[DFT-r2SCAN] CoFeTi2 (space group P4/mmm, tetragonal): unit cell volume (Z = 1) = 53.08 Å³
[PW91] CaCuO2 (space group P4/mmm): unit cell volume = 48.00 Å³, number of atoms in the cell = 4, volume per atom = 12.00 Å³
[DFT-PBEsol] InPd2W (space group P4/mmm, tetragonal): unit cell volume = 63.67 Å³, number of atoms in the cell = 4
[DFT-r2SCAN] ZnHgSe2 (space group Cm): unit cell volume = 415.3 Å³, number of formula units Z = 4, volume per atom = 25.95 Å³
[MACE-MPA-0 (machine-learned potential)] AlGaSb2 (space group P3m1, trigonal): unit cell volume = 119.4 Å³, number of formula units Z = 1
[DFT-r2SCAN] L12 Pt3Fe (space group Pm-3m) (remark: not the ground state): unit cell volume = 58.93 Å³, number of atoms in the cell = 4
[DFT-r2SCAN] Ni2Se3 (space group R-3c, rhombohedral): unit cell volume (hexagonal axes) = 520.5 Å³, number of atoms in the cell = 30
[r2SCAN+rVV10] AuS5SbTa (space group Pm, monoclinic): unit cell volume (16 atoms) = 353.8 Å³
[DFT-r2SCAN] KO3Ru (space group P21/c, monoclinic): unit cell volume = 384.8 Å³, number of formula units Z = 4
[r2SCAN+U] Ca2MnNbO6 (space group P21/m, monoclinic): unit cell volume = 235.6 Å³, number of formula units Z = 2, volume per atom = 11.78 Å³
[DFT-r2SCAN] Ir5Na2Si5Th2 (space group P4/nmm, tetragonal): unit cell volume (Z = 2) = 536.5 Å³, volume per atom = 19.16 Å³
[PET-MAD-S 1.6 (machine-learned potential)] Bi2SeSn2Te4 (space group Cm, monoclinic): unit cell volume (18 atoms) = 622.3 Å³, volume per atom = 34.57 Å³
[DFT-r2SCAN] Ag2CdS4Zr (space group I-42m, tetragonal): unit cell volume (16 atoms) = 394.0 Å³
[SG4] C2TaTi (space group Pmmn, orthorhombic): unit cell volume (8 atoms) = 83.59 Å³
[MACE-MPA-0 (machine-learned potential)] BaO6Sc2Zr (space group Pmc21, orthorhombic): unit cell volume (Z = 2) = 262.9 Å³
[DFT (LDA)] KLaSn2O6 (space group P4/mmm): unit cell volume = 130.5 Å³, number of atoms in the cell = 10
[MACE-MPA-0 (machine-learned potential)] HgPb2S5Sn2 (space group R3m, rhombohedral): unit cell volume (hexagonal axes, 30 atoms) = 756.0 Å³
[SevenNet-l3i5 (machine-learned potential)] BiGa2InO6 (space group R3, rhombohedral): unit cell volume (hexagonal axes, Z = 3) = 370.4 Å³
[r2SCAN+D3] Mg(HSO4)2·H2O (space group P2/c, monoclinic): unit cell volume (Z = 2) = 333.1 Å³
[DFT-r2SCAN] A-type terbium sesquioxide: unit cell volume (Z = 1) = 69.19 Å³
[DFT-PBEsol] ordered In0.2Ga0.4Al0.4P (space group C2221, orthorhombic): unit cell volume (40 atoms) = 848.9 Å³
[DFT-r2SCAN] CaIn2Mg (space group Pnma, orthorhombic): unit cell volume (16 atoms) = 415.8 Å³
[DFT-r2SCAN] Ga4HgP4S (space group R3m, rhombohedral): unit cell volume (hexagonal axes) = 634.5 Å³, number of formula units Z = 3
[SevenNet-0 (machine-learned potential)] Ca4La3YZn4 (space group Cm, monoclinic): unit cell volume (24 atoms) = 717.0 Å³
[PET-OMat-S (machine-learned potential)] Co2CuPt (space group P4mm, tetragonal): unit cell volume = 49.71 Å³, number of formula units Z = 1
[DFT-r2SCAN] MgPtSn2 (space group R3m, rhombohedral): unit cell volume (hexagonal axes) = 583.4 Å³, number of atoms in the cell = 24
[DFT (LDA)] GaKSe2 (space group I-42d, tetragonal): unit cell volume (Z = 4) = 433.3 Å³
[DFT-r2SCAN] AuCu2Sc3 (space group P4/mmm, tetragonal): unit cell volume (Z = 1) = 106.6 Å³
[DFT-PBEsol] CuH6Ni (space group R-3, rhombohedral): unit cell volume (hexagonal axes) = 153.3 Å³, number of atoms in the cell = 24, volume per atom = 6.386 Å³
[DFT-r2SCAN] Ag4SnSb (space group P4/mmm): unit cell volume = 122.2 Å³, number of formula units Z = 1
[DFT (LDA)] CsH (space group P63/mmc): unit cell volume (4 atoms) = 108.9 Å³
[DFT-HSE06] SiSn2Ti3Zr3 (space group P-62m, hexagonal): unit cell volume (Z = 1) = 177.1 Å³